Calculated properties

- Sr3V5O12 (strontium vanadium oxide) (Ia-3d), (110) slab: r²SCAN+U adsorption energy of CO on a metal or metalloid ion -1.03 eV